Calculated properties

crystal; symmetry; method; remark; result
YTeF; P-6m2, no. 187; LDA; -; "unit cell volume 59.31 Å³; number of formula units Z 1"
MoP2; Cmc21, no. 36; r2SCAN+rVV10; -; unit cell volume (12 atoms) 175.9 Å³
Hf2CuH2; I4/mmm; SevenNet-0 (machine-learned potential); doubtful: it relaxed to a cell whose proportions differ from the given one's by over 8%; unit-cell volume (10 atoms) 121.1 Å³
Li2TlGaTe4; I-4, no. 82; PBEsol+D3; -; "conventional cell volume 487.0 Å³; number of formula units Z 2"